First-principles data

SnV2 in I4/mmm
functional: AM05
density of states within about 0.2 eV of the Fermi level: 0.702 states/eV per atom
mean Fermi velocity: 3.176 10⁵ m/s

InAg2Mg2 in P4/mbm
functional: DFT-r2SCAN
remark: doubtful
density of states within about 0.2 eV of the Fermi level: 0.220 states/eV per atom

Ir2Co3Si5 in C2/m
functional: DFT (LDA)
density of states within about 0.2 eV of the Fermi level: 0.511 states/eV per atom

LaPtAsO in P4/nmm
functional: DFT (LDA)
density of states within about 0.2 eV of the Fermi level: 0.407 states/eV per atom